Simulation summary

Task: estimate the r2SCAN meta-GGA result for NbNi$_{9}$Sn$_{2}$ intermetallic in P4/mmm, #123.
Answer: conventional cell volume 148.4 Å³ and number of atoms in the cell 12

Task: estimate the GGA-PBEsol result for InGaAl4Sb4P2 in Cm.
Answer: cell volume V 643.6 Å³, number of atoms in the cell 24 and volume per atom 26.82 Å³

Task: estimate the mBEEF result for barium titanium tin oxide (Ba$_{2}$TiSnO$_{6}$) in Fm$\bar{3}$m, #225.
Answer: volume of the unit cell (Z = 4) 540.2 Å³

Task: estimate the PBE+U result for lanthanum manganese oxide (La$_{2}$Mn$_{2}$O$_{7}$) in Cmc2$_{1}$, #36.
Answer: cell volume (44 atoms) 542.5 Å³

Task: estimate the rVV10 result for monoclinic As2Se3 in P21/c.
Answer: cell volume V (Z = 4) 533.5 Å³

Task: estimate the GFN1-xTB (tight binding) result for Ge$_{2}$Si$_{5}$C in Pmm2, #25.
Answer: unit cell volume (Z = 1) 158.0 Å³

Task: estimate the MACE-MPA-0 (machine-learned potential) result for Sc2In3Ga3O12 in R3.
Answer: volume of the unit cell (hexagonal axes) 700.1 Å³, number of formula units Z 3 and volume per atom 11.67 Å³

Q: What does PET-OMat-S (machine-learned potential) give for Hf$_{2}$MnFe$_{3}$ intermetallic in R$\bar{3}$m, #166?
A: The unit cell volume (hexagonal axes) is 251.8 Å³ and the number of formula units Z is 3.

Q: What does r2SCAN meta-GGA give for scandium germanide (Sc$_{4}$Ge$_{3}$) in I$\bar{4}$3d, #220?
A: The conventional cell volume (Z = 4) is 562.8 Å³ and the volume per atom is 20.10 Å³.

Task: estimate the r2SCAN+rVV10 result for Cs2ZnTiSe4 in Fddd.
Answer: cell volume V (Z = 8) 2133 Å³

Q: What does r2SCAN meta-GGA give for BP$_{3}$N$_{6}$ in P2$_{1}$/c, #14?
A: The volume of the conventional unit cell (40 atoms) is 382.8 Å³.

Task: estimate the r2SCAN+rVV10 result for NaSmCoWO$_{6}$ in P2$_{1}$, #4.
Answer: cell volume (20 atoms) 230.4 Å³

Task: estimate the GGA-PBEsol result for aluminum nitride (AlN) in Fm$\bar{3}$m, #225.
Answer: volume of the unit cell 66.16 Å³ and number of atoms in the cell 8

Q: What does r2SCAN+rVV10 give for rubidium silver cadmium telluride (Rb$_{4}$Ag$_{2}$CdTe$_{4}$) in Amm2, #38?
A: The unit cell volume is 805.4 Å³ and the number of atoms in the cell is 22.

Task: estimate the HSE06 hybrid DFT result for KNa$_{2}$Au$_{3}$SbP in R3m, #160.
Answer: unit-cell volume (hexagonal axes) 610.6 Å³ and number of formula units Z 3

Task: estimate the AM05 result for Tm2S3 in Ia-3.
Answer: cell volume V (80 atoms) 1909 Å³

Q: What does r2SCAN meta-GGA give for NbAl$_{3}$ intermetallic in I4/mmm, #139?
A: The cell volume (Z = 4) is 251.7 Å³ and the volume per atom is 15.73 Å³.

Task: estimate the r2SCAN meta-GGA result for Ba$_{5}$V$_{2}$O$_{4}$S$_{8}$ in Cmce, #64.
Answer: conventional cell volume 1837 Å³ and number of atoms in the cell 76

Task: estimate the SevenNet-0 (machine-learned potential) result for TiSiO$_{4}$ in I4$_{1}$/a, #88.
Answer: volume of the conventional unit cell 217.7 Å³ and number of formula units Z 4

Task: estimate the MS0 result for LiNbRhAl in F-43m.
Answer: unit cell volume (Z = 4) 227.1 Å³

Task: estimate the r2SCAN meta-GGA result for Hf$_{4}$CN in Imma, #74.
Answer: volume of the conventional unit cell 379.4 Å³, number of formula units Z 4 and volume per atom 15.81 Å³

Q: What does r2SCAN meta-GGA give for titanium manganese germanide (TiMnGe) in P$\bar{6}$2m, #189?
A: The unit cell volume (Z = 3) is 137.3 Å³ and the volume per atom is 15.26 Å³.

Q: What does r2SCAN meta-GGA give for Li2Ga7 in R3m?
A: The unit-cell volume (hexagonal axes, 54 atoms) is 1018 Å³.

Q: What does PET-MAD-S 1.6 (machine-learned potential) give for tantalum tungsten nitride (TaWN$_{2}$) in Pmn2$_{1}$, #31?
A: The cell volume (8 atoms) is 98.83 Å³.

Q: What does GGA-PBE give for Mg$_{2}$ZnHgSeTe$_{3}$ in Aem2, #39?
A: The unit cell volume is 1020 Å³ and the number of atoms in the cell is 32.

Q: What does optB88-vdW give for GeSe in Pmn2$_{1}$, #31?
A: The cell volume V (Z = 2) is 97.65 Å³.

Task: estimate the r2SCANh result for AlB$_{2}$As$_{2}$Sb in P3m1, #156.
Answer: cell volume (Z = 1) 108.9 Å³ and volume per atom 18.15 Å³

Task: estimate the GGA-PBE result for LiZn intermetallic in Cmmm, #65.
Answer: volume of the unit cell (12 atoms) 176.7 Å³

Task: estimate the r2SCAN+rVV10 result for potassium mercury phosphide (K$_{4}$HgP$_{2}$) in R$\bar{3}$m, #166.
Answer: cell volume (hexagonal axes) 732.5 Å³ and number of formula units Z 3

Task: estimate the r2SCAN+U+rVV10 result for vanadium molybdenum fluoride (VMoF$_{8}$) in C2/m, #12.
Answer: volume of the unit cell (40 atoms) 611.6 Å³ and volume per atom 15.29 Å³

Task: estimate the r2SCAN+rVV10 result for Ra$_{2}$OIF in C2/m, #12.
Answer: unit cell volume 614.8 Å³, number of formula units Z 4 and volume per atom 30.74 Å³

Q: What does PET-OMAD-S (machine-learned potential) give for rubidium indium iodide (RbIn$_{4}$I$_{5}$) in I4/m, #87?
A: The unit cell volume (20 atoms) is 817.1 Å³ and the volume per atom is 40.86 Å³.